r²SCAN+rVV10 gives Cs3Cd2Cl4F3 in Imm2 a me* of 0.49 mₑ.
r²SCAN+rVV10 gives trigonal Ba₃P₂ in P3̄m1, no. 164 a me* of 0.41 mₑ.
DFT-r2SCAN gives monoclinic F₅FrRb₄ in C2/m, no. 12 a me* of 0.45 mₑ.
DFT-r2SCAN predicts that monoclinic O₄RhTa in P2/c, no. 13 has a me* of 0.90 mₑ.
r²SCAN+rVV10 gives C4H9N7 in P21/m a me* of 2.90 mₑ.
DFT-r2SCAN predicts that tetragonal F₃Sn in P4₂/mcm, no. 132 has a me* of 0.56 mₑ.
mTASK gives orthorhombic O₄PRb₂Tl in Imm2, no. 44 a me* of 1.49 mₑ.
mBJ gives tetragonal ClLaO₄Sb₂ in P4/mmm, no. 123 a me* of 0.36 mₑ.
DFT-r2SCAN predicts that monoclinic GaKNpO₅ in C2/c, no. 15 has a me* of 3.10 mₑ.
r²SCAN+rVV10 predicts that tetragonal Cl₅K₂RbZn in I4/mcm, no. 140 has a me* of 0.48 mₑ.
r²SCAN+rVV10 predicts that 2H-MoTe2 in P63/mmc has a me* of 0.56 mₑ.
DFT-r2SCAN predicts that orthorhombic Cl₅KMg₂ in Cmcm, no. 63 has a me* of 0.44 mₑ.